Computed values

melt-quenched amorphous Al<sub>0.47</sub>Si<sub>0.46</sub>La<sub>0.07</sub>O<sub>1.73</sub> was studied in r2SCAN (remark: a learned potential made the glass), where its energy of formation equals -3.054 eV atom⁻¹.

Within MS2, LaZr2Ir2 [I4/mmm] (at 1 GPa) is found to have an electronic density of states near the Fermi level (within about 0.2 eV) of 0.739 states/eV per atom.